| Formula | Symmetry | System | Method | Remark | Result | experimental value |
|---|---|---|---|---|---|---|
| KCuInCl6 | C2 | - | r²SCAN+rVV10 | - | site-resolved magnetic moment (Cu) 0.60 Bohr magnetons | - |
| Ni3In | P6_3/mmc | silver on the indium site, 1/6 substitution | HSE03 | doubtful: the cells may be in different spin or electronic states, so their differences needn't come from the stated change | density of electronic states g(E) within roughly 0.4 eV on either side of the Fermi level 0.351 states/eV per atom; spin polarisation in the vicinity of the Fermi level -29.42 %; M_tot per cell 12.2 Bohr magnetons; maximum local spin moment 0.801 Bohr magnetons | - |
| Ba3Si2As4 | C2/c | CB electrons | r²SCAN with spin–orbit coupling | The undoped crystal's own electrons and holes change the coefficient by 10 μV/K or more up to 10¹⁸ per cm³ at 900 K, and the second set's often at heavier doping and lower temperature too. Those values hang on the gap, and on giving electrons and holes the same relaxation time. r2SCAN usually makes a gap too narrow. HSE06 gives these bands a gap of 1.32 eV | 900 K Seebeck coefficient when doped to 1e+18 carriers per cubic centimeter -567 μV K⁻¹; 900 K Seebeck coefficient when doped to 1e+19 carriers per cubic centimeter -416 μV K⁻¹; 900 K Seebeck coefficient when doped to 1e+20 carriers per cubic centimeter -233 μV K⁻¹; 900 K Seebeck coefficient when doped to 1e+21 carriers per cubic centimeter -83 μV K⁻¹ | - |
| VCrP | P-62m | - | r2SCAN meta-GGA | - | unscreened plasma frequency 2.39 eV; r.m.s. Fermi speed 1.88 ×10⁵ m/s; ρ_0 × λ 17.9 ×10⁻¹⁶ Ω m²; ħω_p,min 1.43 eV; Drude plasma energy (maximum over directions) 3.61 eV; figure of merit ρλ along the optimal transport axis 8.32 ×10⁻¹⁶ Ω m² | - |
| F-43m InP(110) on P3221 SiO2(01-11) | - | - | r²SCAN+rVV10 | - | ideal work of separation (W_sep) 0.535 J m⁻²; shortest distance across the interface 1.64 Å; interface dipole potential step ΔV -0.371 eV | - |
| Ba3WO6 | C2/m | arsenic on the oxygen site (3-fold site), 1/24 substitution | r2SCAN meta-GGA | doubtful | substitution energy 5.22 eV | - |
| MnNi4Ir | Cmmm | - | r²SCAN with spin–orbit coupling | - | μ₀M_spin 1.10 T | - |
| Na3BiPu2Te6 | C2/m | - | r²SCAN+rVV10 | - | bismuth 6s occupation number per atom 2.0; bismuth 6s band centre (filled states only, valence band top at zero) -10.57 eV; bismuth 6p occupation number per atom 2.4; plutonium 6d occupation number per atom 2.1; plutonium 5f occupation number per atom 5.3; plutonium 5f band centre (filled states only, valence band top at zero) -0.66 eV | - |
| Ti10Ge3Si3 | P-62m | - | r2SCAN meta-GGA | - | unscreened Drude plasma energy 2.39 eV; lowest of the three principal unscreened plasma energies 2.11 eV; energy of the lowest plasmon mode 18.40 eV; solar absorptance of an opaque sample 46 %; fraction of daylight transmitted by a 10-nm-thick film 24 %; hyperbolic window width 0.00 eV | - |
| V3O7 | C2/c | - | r²SCAN+U | - | ΔH_f -2.35 eV per atom | formation enthalpy = -2327.9 kJ/mol (298 K) |
| CsPdHBr6 | P-1 | - | r²SCAN+rVV10 | - | hull distance 54 meV atom⁻¹; atomisation energy per atom 2.51 eV per atom; D_calc 4.33 g/cm3 | - |
| Yb2Cr2C3 | C2/m | - | r2SCAN meta-GGA | - | net magnetization 0.00 μB/atom | - |
| glassy HfSiTiOx (Hf:Si:Ti = 64:30:6) | - | - | r²SCAN+rVV10 | a learned potential made the glass | average Born dynamical charge of hafnium 4.83 e; average Born dynamical charge of oxygen -2.23 e; average Born dynamical charge of silicon 3.55 e; average Born dynamical charge of titanium 4.52 e | - |
| Ni13Pd4PtIn6N4 | Pmm2 | neutral N vacancy, N-rich | r2SCAN meta-GGA | - | formation enthalpy 0.41 eV | - |
| LiBiOSe | P4/nmm | - | SevenNet-l3i5 (machine-learned potential) | - | elastic stiffness constant C44 17.04 GPa; Hill-averaged Poisson ratio 0.345; longitudinal sound velocity v_l (polycrystalline) 3.800 km s⁻¹; v_t (polycrystal) 1.848 km s⁻¹; elastic-constant Debye temperature T_D 235.5 K | - |
| Cu2ZnSnS4 | Pmn21 | - | r2SCAN meta-GGA | - | electric field gradient V_zz at Cu -1.42 ×10²¹ V/m²; (V_xx − V_yy)/V_zz at the Cu site 0.55; size of the Cu NMR quadrupolar coupling C_Q 7.58 MHz; highest pure quadrupole resonance frequency of copper 3.97 MHz; electric field gradient V_zz at Zn 0.34 ×10²¹ V/m²; (V_xx − V_yy)/V_zz at the Zn site 0.17 | - |